In2IrRh (space group Pmmm) / DFT-HSE06 / theoretical band gap 0.00 eV
B20Ni21Zn2 (space group I4/mmm) / DFT-r2SCAN / lightness (L*) 73 / CIELAB a* (+ red, − green) -4 / CIELAB yellow-blue coordinate b* 4 / C*ab 6